DFT results

formula; space group; case; experiment; theory; remark; result
triclinic Sn2H3CPO3Cl2(001); P-1, No. 2; terminated by Cl over Sn, from the bulk band edges; -; r2SCAN+rVV10; -; surface electron affinity 3.61 eV
monoclinic Co2Ni8Zn; C2/m, No. 12; -; -; HSE06; -; calculated VBM–CBM gap 0.00 eV
monoclinic AgCdCl3; C2/m, No. 12; -; -; PBEsol; -; "⟨ε∞⟩ 3.988; isotropically averaged refractive index n(λ → ∞) 1.997"
orthorhombic GePdS; Pca21, No. 29; -; -; HSE06 + spin-orbit coupling; -; "ratio of electrical conductivity to relaxation time at room temperature without doping 0.00037 ×10¹⁸ per Ω m s; ratio of electrical conductivity to relaxation time at 600 K without doping 0.095 ×10¹⁸ per Ω m s; ratio of electrical conductivity to relaxation time at 900 K without doping 0.79 ×10¹⁸ per Ω m s"
monoclinic S3SeSi2; Cm, No. 8; -; -; r2SCAN and r2SCAN+rVV10; signs depend on the cell's orientation; "electronic part of the linear electro-optic coefficient r11 -0.41 pm/V; electronic part of the linear electro-optic coefficient r33 -0.26 pm/V; electronic part of the linear electro-optic coefficient r13 -0.16 pm/V; electronic part of the linear electro-optic coefficient r23 -0.06 pm/V; electronic part of the linear electro-optic coefficient r53 0.02 pm/V; electronic part of the linear electro-optic coefficient r62 -0.04 pm/V"
tetragonal HfMoZr; I4mm, No. 107; -; -; r2SCAN; -; "interband contribution to ε2 at 0.5 eV 58; interband contribution to ε2 at 0.75 eV 64; interband contribution to ε2 at 1 eV 38; interband contribution to ε2 at 1.25 eV 26; interband contribution to ε2 at 1.5 eV 21; interband contribution to ε2 at 2 eV 17"
2D heterostructure WSeS/PtSSe; -; -; -; r2SCAN+rVV10; -; "interface binding energy 16.0 meV/Å^2; interlayer separation 3.45 Å; interfacial dipole step ΔV 0.0170 eV"
BiPtAlO6; P-31c; -; -; r2SCAN; -; "root-mean-square displacement of Bi along one axis at 0 K 0.026 Å; root-mean-square displacement of Pt along one axis at 0 K 0.024 Å; root-mean-square displacement of Al along one axis at 0 K 0.043 Å; root-mean-square displacement of O along one axis at 0 K 0.053 Å"
trigonal Al2C4Ti5V; P3m1, No. 156; -; -; r2SCAN; -; average volume per atom 12.3 A^3/atom
Cr2S3; P-31c; -; -; r2SCAN; -; "root-mean-square displacement of Cr along one axis at 298 K 0.072 Å; root-mean-square displacement of S along one axis at 298 K 0.076 Å"
TbGa3; Pm-3m; -; -; r2SCAN; -; "perceptual lightness L* 87; a* coordinate in CIELAB color space -2; b* (CIELAB color) -1; metric chroma C*ab 2"
a-Co58B24Si18; -; -; -; r2SCAN; a learned potential made the glass; "specific heat capacity in the harmonic approximation at 500 K 0.551 kJ/(kg K); specific heat capacity in the harmonic approximation at 600 K 0.564 kJ/(kg K)"
rhombohedral Fe6Ge4Li(0001); R-3m, No. 166; terminated by LiGe2 over 3 Fe; -; r2SCAN; -; WF 4.29 eV
a-Ge19Te74S7; -; -; -; r2SCAN+rVV10; a learned potential made the glass; "specific heat capacity in the harmonic approximation at 100 K 0.177 kJ/(kg K); specific heat capacity in the harmonic approximation at 150 K 0.199 kJ/(kg K); specific heat capacity in the harmonic approximation at 200 K 0.209 kJ/(kg K); specific heat capacity in the harmonic approximation at 250 K 0.215 kJ/(kg K); specific heat capacity in the harmonic approximation at room temperature 0.218 kJ/(kg K); specific heat capacity in the harmonic approximation at 400 K 0.221 kJ/(kg K)"
tetragonal P2SnZn; P-4m2, No. 115; -; P2SnZn (I-42d): band gap 1.66 eV (298 K, direct); HSEsol; -; calculated VBM–CBM gap 1.23 eV
orthorhombic Ni3S8Ta2; Pbam, No. 55; Ti at the Ta position (Ti(Ta)), in the growth environment that most promotes this defect; -; r2SCAN with HSE06 band edges; -; "formation energy in the 0 charge state with the Fermi level at the valence band maximum 0.99 eV; formation energy in the -1 charge state with the Fermi level at the valence band maximum 1.20 eV"